compound & space group & system & experimental value & functional & result \\
\hline
Cs5CuSb2 & R-3m & - & - & r2SCAN & volume 45 Å³/atom \\
hexagonal RhIn6Ge2 & P-62m, no. 189 & - & - & r2SCAN & plasma frequency 4.95 eV; rms Fermi velocity 7.91 ×10⁵ m/s; resistivity times mean free path 16.9 ×10⁻¹⁶ Ω m²; lowest plasma frequency 4.40 eV; highest plasma frequency 5.88 eV; resistivity times mean free path along best axis 12.6 ×10⁻¹⁶ Ω m² \\
tetragonal WTc2O7 & I-4m2, no. 119 & double counting: following, bands: r2scan, kelvin: 600 & - & r²SCAN+DMFT at 600 K & magnetic ions' share of the states at the poorer edge of the gap by DMFT, taken as 0 if there is no gap or a wide band sets it 0.00 % \\
orthorhombic La5Pd2Ge2 & Cmce, no. 64 & - & - & r2SCAN & electrons per atom (filled shells, Ge 4s) 1.4; band centre from the Fermi level (filled shells, Ge 4s) -7.92 eV; electrons per atom (filled shells, Ge 4p) 2.8; band centre from the Fermi level (filled shells, Ge 4p) -1.80 eV \\
IrSbAs & P21/c & - & density 11.04 g/cm³ (arsenopyrite, 298 K) & r2SCAN & energy above hull 0.0 meV/atom; cohesive energy 4.70 eV/atom; density 10.81 g/cm³; formation energy with spin-orbit coupling -0.512 eV/atom \\
monoclinic TlEuMnS3 & P21/m, no. 11 & - & - & r2SCAN & resistivity times mean free path along worst axis 646 ×10⁻¹⁶ Ω m² \\
Co5Pd4Ni & P3m1 & - & - & EAM (force field) & bulk modulus 173 GPa \\
tetragonal YIr2Ga2 & I4/mmm, no. 139 & - & - & r2SCAN & states at the Fermi level per eV per atom of its element (Y 4d) 0.53; states at the Fermi level per eV per atom of its element (Ir 5d) 0.32; states at the Fermi level per eV per atom of its element (Ga 4s) 0.038; states at the Fermi level per eV per atom of its element (Ga 4p) 0.26 \\
rhombohedral Cs3Sc3ZrS8 & R-3m, no. 166 & - & - & r²SCAN+rVV10 & quadrupole coupling size (Sc) 3.47 MHz; highest NQR line (Sc) 0.728 MHz; field gradient Vzz (Zr) 1.44 ×10²¹ V/m²; field gradient's asymmetry (Zr) 0.00; quadrupole coupling size (Zr) 6.13 MHz; highest NQR line (Zr) 1.84 MHz \\
orthorhombic NdBi3O4Br4 & Amm2, no. 38 & - & - & r²SCAN+rVV10 shifted to the HSE06 gap & refractive index at long wavelengths 2.33; electronic permittivity 5.45; refractive index at 589 nm 2.43; birefringence at long wavelengths 0.160; birefringence at 589 nm 0.180; Abbe number 19 \\
K2NiF4-type Sr2VO4 & - & start: r²SCAN & - & spin-polarised G₀W₀@r²SCAN (with r²SCAN+U's spin-orbit coupling added) & splitting of the conduction edge between the spins by G0W0 from r2SCAN with spin-orbit coupling 0.00 eV; margin from the conduction edge up to the lowest empty d level by G0W0 from r2SCAN with spin-orbit coupling 0.00 eV \\
orthorhombic Ag2PSe3 & P212121, no. 19 & - & - & r2SCAN & energy above hull 0.0 meV/atom; cohesive energy 2.96 eV/atom; density 5.79 g/cm³ \\
B-Ta2O5 & - & Bi-on-Ta substitution, 1 in 8 & undoped Ta2O5 (phase not stated): band gap 3.9 eV & revPBE0 & calculated widest gap near the Fermi level 4.059 eV; calculated gap between filled and empty levels 4.059 eV \\
C11H14N2O5 & P-1 & - & - & r²SCAN+rVV10 & mean Bader charge (C) 0.41 e; mean Bader charge (H) 0.08 e; mean Bader charge (O) -0.92 e; mean Bader charge (N) -0.50 e \\
triclinic C24H22CuN4O8 & P-1, no. 2 & - & - & r²SCAN+rVV10 & formation energy -0.3 eV/atom \\
monoclinic SnGeO3 & C2/c, no. 15 & - & - & r2SCAN & electron effective mass 0.40 m_e \\